formula  symmetry  method  mixing enthalpy with respect to F-43m ZnTe and F-43m HgTe [meV atom⁻¹]
ZnHg3Te4  P-43m  PBE  8.700